Calculations on Na1 Sb3 Zn4 (P6_3/mmc, No. 194) with r2SCAN yield a ΔEf of -0.16 eV/atom.